Computed values

We ran PBE+U on CuO4TiV in C2/m, #12 and found that its volume of the unit cell (28 atoms) is 312.2 Å³ and its volume per atom is 11.15 Å³.
When As3BaLa3S in P2/m, #10 is calculated with DFT (r2SCAN), the volume of the unit cell is 2446 Å³ and the number of formula units Z is 10.
We ran rVV10 on cadmium dichloride in R-3m, #166 and found that its volume of the unit cell (hexagonal axes, 9 atoms) is 225.0 Å³.
When AgGeInSe4 in I-4, #82 is calculated with r2SCAN+rVV10, the volume of the unit cell (14 atoms) is 365.0 Å³ and the volume per atom is 26.07 Å³.
We ran DFT (r2SCAN) on titanium(IV) oxide in Fd-3m, #227 and found that its volume of the unit cell (Z = 16) is 584.0 Å³.
We ran PET-OMat-S (machine-learned potential) on AuCo2CuSn2 in P-3m1, #164 and found that its volume of the unit cell (Z = 1) is 92.65 Å³ and its volume per atom is 15.44 Å³.
When BaLaO2 in P2/m, #10 is calculated with DFT (r2SCAN), the volume of the unit cell is 527.8 Å³ and the number of formula units Z is 6.
When AlInZr6 in Pm-3, #200 is calculated with rev-vdW-DF2, the volume of the unit cell (8 atoms) is 172.0 Å³.